Calculations on perovskite potassium trifluorocuprate(II) (space group #140) with DFT (r2SCAN) yield a magnetic moment per formula unit of 0.00 μB.

With DFT (r2SCAN), we obtain for Rb₃Cu₃W₂S₇ (space group #4) a net magnetic moment of 0.00 μB per formula unit.

With DFT (r2SCAN), we obtain for Co₂MnGa (space group #123) a total spin moment of 4.43 μB/formula unit.

Calculations on defect chalcopyrite mercury gallium sulfide (space group #82) with DFT (r2SCAN) yield a magnetic moment of 0.00 μB per formula unit.